Calculated properties

When Zr4CN3 [R-3m] is calculated with r²SCAN, the α<sub>sol</sub> (flat surface) is 25 %, the −ε′/ε″ (800 nm) is 6.29, the reflectivity at 800 nm is 94 %, the light transmittance τ<sub>v</sub> of a layer of thickness 10 nm under daylight illumination is 77 %, the ΔR between polarizations at 800 nm is 3 points and the intermediate principal plasma energy normalized to the largest is 1.

We ran r²SCAN on platinum digermanide [Pnnm] and found that its α<sub>sol</sub> (flat surface) is 50 %, its −ε′/ε″ (800 nm) is 0.00, its reflectivity at 800 nm is 44 %, its light transmittance τ<sub>v</sub> of a layer of thickness 10 nm under daylight illumination is 28 %, its ΔR between polarizations at 800 nm is 11 points and its intermediate principal plasma energy normalized to the largest is 0.75.